First-principles data

Ba3AlN3 (space group P-1) was studied in DFT-HSE06, where its formation energy equals -0.72 eV per atom.
ZnPuCl6 (space group P-31m) was studied in r2SCAN+rVV10, where its formation energy equals -1.80 eV per atom.